r²SCAN+U+rVV10 run on Mn(SO4)2·2H2O in P-1, #2 finished: field gradient Vzz (Mn) = 1.66 ×10²¹ V/m², field gradient's asymmetry (Mn) = 0.81, quadrupole coupling size (Mn) = 13.2 MHz, highest NQR line (Mn) = 3.61 MHz
r²SCAN with HSE06 band edges run on Cu on Ge(110) finished: electron barrier = 0.564 eV, hole barrier = 0.0882 eV [measured: Cu on Ge: Schottky barrier for electrons = 0.52 eV (300 K)]
r²SCAN+rVV10 run on Fm-3m PrH2 (111) on a Pmc21 AlGaN2 (010) [wurtzite (10-10)] substrate (remark: this method failed a lab check: work of separation) finished: work of separation = 1.67 J/m²
r²SCAN+rVV10 run on P4/mbm Hf3Si2 (100) on a Fddd Sc2Se3 (001) substrate finished: shortest distance across = 2.57 Å, interface dipole = -1.07 eV
r2SCAN run on Ac2MgMnS6 in P21/c, #14 finished: electrons per atom (filled shells, Mn 3d) = 5.3, band centre from the valence band top (filled shells, Mn 3d) = -3.43 eV, electrons per atom (filled shells, Ac 6d) = 1.8, electrons per atom (filled shells, Ac 5f) = 0.5, band centre from the valence band top (filled shells, Ac 5f) = -3.16 eV, electrons per atom (filled shells, S 3p) = 4.8
r²SCAN+rVV10 shifted to the HSE06 gap run on FrHgPuSe3 in Cmcm finished: calculated onset above band gap = 0.15 eV, onset of direct absorption at 10 per μm = 2.22 eV, direct absorption at 589 nm = 2.2 per μm, efficiency of an ideal solar cell 0.5 μm thick by direct absorption = 23.7 %
HSE06 run on RhYZn4 in F-43m, #216 finished: calculated least direct gap = 1.13 eV, calculated band gap with spin-orbit coupling = 0.47 eV
r2SCAN run on In2NiSc6 in P-62m, #189 finished: field gradient Vzz (Ni) = 8.29 ×10²¹ V/m², field gradient's asymmetry (Ni) = 0.00, quadrupole coupling size (Ni) = 32.5 MHz, highest NQR line (Ni) = 16.2 MHz, field gradient Vzz (In) = 17.7 ×10²¹ V/m², field gradient's asymmetry (In) = 0.00